First-principles data

La4BiS7 [P-4m2] | DFT-r2SCAN | unit-cell volume (Z = 1) 291.1 Å³ | volume per atom 24.26 Å³
Mn3Al2SiO10(OH)2 [#10] | r²SCAN+rVV10 | unit cell volume 160.8 Å³ | number of atoms in the cell 20 | volume per atom 8.040 Å³
SrAuSbTe3 [#11] | DFT-r2SCAN | volume of the unit cell 382.8 Å³ | number of atoms in the cell 12
YPdTl [#189] | DFT-r2SCAN | cell volume V 199.3 Å³ | number of atoms in the cell 9
ZrNb7N8 [#10] | PET-OMat-S (machine-learned potential) | volume of the conventional unit cell (16 atoms) 179.4 Å³ | volume per atom 11.21 Å³
V5Co2B12 [#71] | DFT-r2SCAN | cell volume V 293.4 Å³ | number of atoms in the cell 38
Mg6S5Se [C2/m] | PET-OMAD-S (machine-learned potential) | unit cell volume (Z = 2) 428.6 Å³ | volume per atom 17.86 Å³
LaNiAl4Ge2 [R-3m] | DFT-r2SCAN | unit cell volume (hexagonal axes) 467.7 Å³ | number of atoms in the cell 24